Computed values

praseodymium oxide bromide (PrOBr) (space group #129), substitutional N impurity at the O site by DD-RSH-CAM (remark: 4f levels left out) -> E(2+/0) - E_VBM 1.96 eV, E_CBM - E(2+/0) 4.46 eV, E(0/-) - E_VBM 2.17 eV, E_CBM - E(0/-) 4.25 eV
P3BrCl14 (space group #87) by DFT-HSE06 -> calculated Eg (direct) 2.94 eV, calculated band gap including spin-orbit coupling 2.71 eV, calculated direct gap Eg,dir with spin-orbit coupling included 2.79 eV
Ca3Pa2ZrN6 (space group #12) by DFT-r2SCAN -> nearest-neighbour Zr–N distance 2.33 Å, nearest-neighbour Pa–N distance 2.34 Å, nearest-neighbour Ca–N distance 2.53 Å
(101) Mg5PdSi surface (space group #123) by DFT-r2SCAN -> surface energy 0.79 J/m²
zinc-blende cadmium monosulfide, +1.6% uniaxial strain along [111] by DFT-PBEsol -> calculated smallest direct gap 0.968 eV; vs measured: unstrained CdS (sphalerite, F-43m): band gap 2.4 eV
RbPuI4 (space group C2/m) by r2SCAN+rVV10 -> energy above the convex hull 59 meV/atom, cohesive energy (E_coh) 3.21 eV/atom, density 4.95 g cm⁻³, formation energy E_f calculated with spin–orbit coupling (SOC) -1.455 eV/atom
Ti2CuAl3 (space group #166) by EAM (force field) (remark: doubtful: it relaxed to a cell whose proportions differ from the given one's by over 8%) -> cell volume per atom 16.2 Å³/atom
SbCl2F5 (space group #2) by r2SCAN+rVV10 -> nearest-neighbour Sb–F distance 1.85 Å, distance between nearest chlorine atoms 1.99 Å
YAgGa3 (space group #107) by DFT-r2SCAN -> cell volume per atom 19.2 Å³/atom
Sr2PdPt4Ga3 (space group #115) by DFT-r2SCAN -> intraband plasma frequency 3.25 eV, root mean square (RMS) electron velocity on the Fermi surface 4.39 ×10⁵ m/s, ρλ 21.3 ×10⁻¹⁶ Ω m², smallest principal plasma frequency 3.11 eV, ωp,max 3.31 eV, resistivity × MFP along the best axis 20.4 ×10⁻¹⁶ Ω m²
Ag2Sn3Te4 (space group #12) by r2SCAN+rVV10 -> average on-site force constant of Ag 49 N/m, average on-site force constant of Sn 39 N/m, average on-site force constant of Te 67 N/m
β-YPS (space group #12), Y 3d5/2 by DFT-HSE06 -> binding energy below the valence band edge 153.53 eV
CaPd7 (space group #225) by optB88-vdW -> average DOS within approximately ±0.4 eV of the Fermi level 1.160 states/eV per atom
zinc carbodiimide (ZnCN2) (space group #122) by r2SCAN+rVV10 -> largest longitudinal-mode acousto-optic figure of merit 3.43 10⁻¹⁵ s³/kg, largest Brillouin scattering figure of merit n⁷p²/ρv 174 10⁻⁹ m² s/kg, mean refractive index change per unit pressure 8.89 10⁻³ per GPa, highest photoelastic stress coefficient 17.19 per TPa
Ba2ScSnSe5 (space group #36), Mössbauer signal from 119Sn nuclei by r2SCAN+rVV10 -> isomer shift at Sn nuclei (CaSnO3 or SnO2 standard) 2.81 mm/s, Mössbauer quadrupole splitting of tin 0.96 mm/s, Sn-site Vzz -10.3 ×10²¹ V/m², ηQ(Sn) 0.88
Ag2BeGeS4 (space group I-4), Ge vacancy, in the growth that favours it most by r2SCAN with HSE06 band edges (remark: further charges may be stable) -> formation energy at the VBM for charge state +2 0.74 eV, formation energy at the VBM for charge state +1 1.59 eV, formation energy at the VBM for charge state 0 2.40 eV, formation energy at the VBM for charge state -1 3.93 eV, formation energy at the VBM for charge state -2 5.55 eV, formation energy at the VBM for charge state -3 7.96 eV
C12H12F4I2N2 (space group #2) by r2SCAN+rVV10 -> energy above the convex hull 366 meV/atom, cohesive energy (E_coh) 4.52 eV/atom, density 2.33 g cm⁻³, formation energy E_f calculated with spin–orbit coupling (SOC) -0.250 eV/atom
Li3Ag3CuF8 (space group #12) by DFT-r2SCAN -> energy above the convex hull 42 meV/atom, cohesive energy (E_coh) 3.68 eV/atom, density 5.24 g cm⁻³
Rb3KZn2Sn2 (space group #6) by DFT-HSE06 -> calculated band gap 0.76 eV
Ta9VO25 (space group #82) by r2SCAN+U -> magnetic moment 0.00 μB per atom
In2AsP (001) contacted by Ni3Sn4 by r2SCAN with HSE06 band edges (remark: this method failed its lab check) -> electron barrier height 0.05 eV, hole barrier height 0.70 eV
RbPtSi (space group #64) by DFT-r2SCAN -> DOS at EF with SOC 0.22 per eV per atom, binding energy per atom relative to free atoms (SOC included) 4.07 eV/atom
WMo (space group #67) by DFT-r2SCAN -> ΔHf 0.00 eV/atom
BaTi4O9 (space group Pmmn), self-trapped hole by DFT-r2SCAN -> polaron stabilization energy 0.71 eV, level position above the VBM 1.78 eV, distortion energy E_dist 1.07 eV, barrier height for site-to-site hopping 0.18 eV
Fr3(SO4)2 (space group #12) by r2SCAN shifted to the HSE06 gap -> refractive index (589 nm, 18° from c) 1.43, refractive index along the b axis at 589 nm 1.64, real part of the refractive index at 589 nm with the electric field 45° off the a axis 1.71
Ba3Bi2(PO4)4 (space group #15), substitutional La impurity at the Ba site, site 4e at 0 0.05 0.25 by r2SCAN with HSE06 band edges -> unpaired electron number in the q = +1 state 0.00, unpaired electron number in the q = 0 state 1, unpaired electron number in the q = -1 state 0.00
CaTa2O6 (space group Imm2) by r2SCAN+D3(BJ) (remark: doubtful: it includes the strain energy of another functional's geometry) -> ΔHf -3.23 eV/atom
TaVMoIr (space group #216) by DFT-r2SCAN -> magnetic moment 0.18 μB per atom
BaY2Si2O7F2 (space group #2), substitutional N impurity at the O site, site 2i at 0.32 0.07 0.35, in the growth that favours it most by r2SCAN with HSE06 band edges -> formation energy at the VBM for charge state 0 2.01 eV, formation energy at the VBM for charge state -1 4.26 eV
Tl4ZrSe4 (space group #12), two-dimensional crystal, 2 layers by rev-vdW-DF2 -> cleaving energy 0.41 J/m²
ZrSiO4 (100) [I41/amd] on Y2SiO5 (10-1) [C2/c] by r2SCAN+rVV10 -> work of separation 1.71 J/m², minimum atom–atom distance between film and substrate 2.14 Å, interface dipole 1.49 eV
CoAl (110) [Pm-3m] on TiSe (10-10) [P63/mmc] by r2SCAN+rVV10 -> work of separation 1.80 J/m², minimum atom–atom distance between film and substrate 2.24 Å, contact potential 1.02 eV